Mg2NF in I41/amd by GGA-PBEsol => volume of the conventional unit cell 175.1 Å³, number of formula units Z 4